At the r²SCAN+rVV10 level, Pb(111) on MgF2(100) (rutile structure) (remark: this method failed a lab check: a work of adhesion's change between two substrates) shows an interface separation energy of 0.23 J/m2, a W_adh (upper limit 2 × metal surface energy) of 0.23 J/m2 and a wetting angle of 121 deg.
According to r²SCAN, In₅N₂P₂As [R3m, No. 160] has a density of 5.610 g cm⁻³, a mean NN distance of 2.349 Å, an a-axis length of 3.937 Å, a lattice parameter c of 48.90 Å and a mean radius of the first coordination shell around the indium site of 2.420 Å.
At the r²SCAN+rVV10 level, amorphous Si₀.₆₃Ba₀.₃₇O₁.₆₃ (remark: a learned potential made the glass; this method failed its lab check; its conductivities tend to be low) shows an Allen–Feldman thermal conductivity κAF at T = 100 K of 0.305 W m-1 K-1, an Allen–Feldman thermal conductivity κAF at T = 150 K of 0.386 W m-1 K-1, an Allen–Feldman thermal conductivity κAF at T = 200 K of 0.443 W m-1 K-1, an Allen–Feldman thermal conductivity κAF at T = 250 K of 0.484 W m-1 K-1, an Allen–Feldman thermal conductivity κAF at T = 400 K of 0.561 W m-1 K-1 and an Allen–Feldman thermal conductivity κAF at T = 500 K of 0.590 W m-1 K-1.
At the PET-OMAD-S+D3(BJ) (machine-learned potential) level, Zn₂GeSiSb₄ [I-4, No. 82] shows a formation energy from the elements of 0.10 eV per atom.
Experimentally, bulk TaB2 (P6/mmm) has a band gap of 0 eV (metallic, no gap). According to HISS, the (10-11) surface plane of AlB2-type TaB₂ (12.4 Å thin film) has a theoretical band gap Eg of 0.00 eV.
According to r²SCAN, Hf₂MoNi [Fm-3m, No. 225] has a mean atomic volume of 16.9 Å3/atom.
According to r²SCAN, BaGeB₂S₆ [P1, No. 1] (300 K) has a median free path ℓ of the phonons that carry heat of 59 nm, a median group velocity of heat-carrying phonons of 2.6 km/s and a median relaxation time of heat-carrying phonons of 20 ps.
According to r²SCAN, CaCoGa₂ [R-3m, No. 166] has a plasma frequency ωp of 3.51 eV, an RMS Fermi velocity of 5.13 ×10⁵ m/s, a product of resistivity and mean free path of 22.9 ×10⁻¹⁶ Ω m², a ħω_p,min of 1.25 eV, a largest principal value of ωp of 4.21 eV and a ρ0λ along the best axis of 16.2 ×10⁻¹⁶ Ω m².
According to r²SCAN+rVV10 with HSE06 band edges, an Al-for-Ge substitution in Hg₂GeSiAs₄ [I-4, No. 82] (in the growth regime where the defect forms most readily) has a formation energy with the Fermi level at midgap of 0.37 eV.
According to r²SCAN+U, SrWF₆ [P-1, No. 2] has an average on-site force constant of Sr of 108 N/m, an average on-site force constant of W of 616 N/m and an average on-site force constant of F of 131 N/m.
At the r²SCAN level, Sc₄HfTaCo₆ [I4/mmm, No. 139] shows a density of 8.001 g cm⁻³, a mean NN distance of 2.677 Å, an a-axis length of 4.425 Å, a lattice parameter c of 18.93 Å and a ⟨dNN⟩ (Hf site, 8-fold coordination) of 2.645 Å.
At the r²SCAN with HSE06 band edges level, P on Ga's site in Ca3Ga2P4 [C2/c] (in the growth that favours it most) (remark: further charges may be stable) shows an energy of formation for net charge +2 with the electron chemical potential at the VBM of 0.98 eV, an energy of formation for net charge +1 with the electron chemical potential at the VBM of 1.47 eV, an energy of formation for net charge 0 with the electron chemical potential at the VBM of 1.86 eV, an energy of formation for net charge -1 with the electron chemical potential at the VBM of 3.12 eV and an energy of formation for net charge -2 with the electron chemical potential at the VBM of 4.13 eV.
According to r²SCAN+rVV10, C₁₂H₆N₄ [P-1, No. 2] has a formation energy from the elements of 0.15 eV per atom.
According to r²SCAN+rVV10, Cs₃Pm₂SmTe₆ [C2/m, No. 12] has a hole eff. mass (b direction) of 0.39 m_0, an effective hole mass parallel to a of 0.39 m_0 and an effective mass of holes along c* of 2.5 m_0.
At the HSE06+D3 level, Zn₂TeSe [P-4m2, No. 115] shows a formation energy from the elements of -0.66 eV per atom.
At the r²SCAN+U+rVV10 level, Na₂MoCl₆ [R-3, No. 148] shows a net magnetization of 0.22 μ_B/atom.
At the r²SCAN with HSE06 band edges level, Bi on the In site in perovskite BiInO₃ [Pna2₁, No. 33] (remark: further charges may be stable) shows an emission linewidth at 300 K for electron capture by the +2 charge state of 0.66 eV.
According to r²SCAN+rVV10, NbTeSe [R3m, No. 160] has an elastic constant C11 of 126 GPa, an elastic constant C12 of 39.6 GPa, an elastic constant C13 of 11.1 GPa, an elastic constant C33 of 47.9 GPa, an elastic constant C44 of 14.8 GPa and an elastic constant C14 of 4.2 GPa.
According to r²SCAN + SOC, Cu₂ScGaO₄ [P-3m1, No. 164] (remark: The undoped crystal's own electrons and holes change the coefficient by 10 μV/K or more up to 10¹⁸ per cm³ at 900 K, and the second set's often at heavier doping and lower temperature too. Those values hang on the gap, and on giving electrons and holes the same relaxation time. r2SCAN usually makes a gap too narrow. HSE06 gives these bands a gap of 2.50 eV) has a relaxation-time-normalized electrical conductivity of the undoped crystal at 900 K of 0.0038 ×10¹⁸ per Ω m s.
According to r²SCAN, Ca₃Ni₇Pt₂ [R-3m, No. 166] has a mean atomic volume of 15.2 Å3/atom.
At the r²SCAN+rVV10 level, C₁₈H₂₀N₂NiO₄ [P-1, No. 2] shows a modulus of the nickel nuclear quadrupole coupling e²Qq/h of 77.6 MHz and a highest nuclear quadrupole resonance frequency of nickel of 39.4 MHz.
At the r²SCAN+rVV10 shifted to the HSE06 gap level, LiBNH₅ [Pbca, No. 61] shows a refractive index at 589 nm for light polarized along a of 1.64, a refractive index n along [010] at λ = 589 nm of 1.65 and a n (E ∥ c, λ = 589 nm) of 1.64.
According to r²SCAN with HSE06 band edges, a N-for-Se substitution in Ca₅SeS₄ [C2/m, No. 12] (in the growth regime where the defect forms most readily) has an energy of formation for net charge +1 with the electron chemical potential at the VBM of 1.39 eV, an energy of formation for net charge 0 with the electron chemical potential at the VBM of 1.75 eV and an energy of formation for net charge -1 with the electron chemical potential at the VBM of 2.97 eV.
According to PET-MAD-S 1.6 (machine-learned potential), Mg₂PbS₃ [P-3m1, No. 164] has a lowest optical phonon frequency at Γ (imaginary shown as negative) of 67.30 1/cm, a direction-averaged lattice contribution to the thermal conductivity at 300 K of 2.359 W m-1 K-1, a lattice contribution to the thermal conductivity normal to the c axis at 300 K of 2.590 W m-1 K-1, a lattice thermal conductivity parallel to c (300 K) of 1.896 W m-1 K-1 and an isotropic average of the lattice thermal conductivity tensor at 300 K in the absence of isotopic disorder of 2.375 W m-1 K-1.